DFT (PBE) gives CsPbLaF6 in Cmcm a cell volume V of 712.8 Å³ and a number of atoms in the cell of 36.
r2SCAN meta-GGA gives VMo in P4/nmm, #129 a cell volume V (Z = 2) of 57.44 Å³.
r2SCAN meta-GGA gives LiV$_{2}$S$_{4}$ in Pnnm, #58 a cell volume V (14 atoms) of 232.7 Å³ and a volume per atom of 16.62 Å³.
r2SCAN meta-GGA gives SrCaAl in C2/m, #12 a cell volume V of 459.4 Å³ and a number of atoms in the cell of 12.
DFT-LDA gives magnesium metagermanate ilmenite a cell volume V (hexagonal axes) of 285.1 Å³ and a number of formula units Z of 6.
rev-vdW-DF2 gives BaAg2HfSeS3 in P1 a cell volume V (8 atoms) of 205.1 Å³ and a volume per atom of 25.64 Å³.
SevenNet-0 (machine-learned potential) predicts that PbCdSeTe in Cm, #8 has a cell volume V (8 atoms) of 232.7 Å³ and a volume per atom of 29.08 Å³.
r2SCAN meta-GGA predicts that VWO$_{5}$ in Pnma, #62 has a cell volume V of 372.7 Å³ and a number of atoms in the cell of 28.